Bi$_2$OS$_2$(001) covered by BiOBr(001); r²SCAN+rVV10 with HSE06 band edges; valence offset (film less substrate): -2.38 eV; conduction offset (film less substrate): -0.529 eV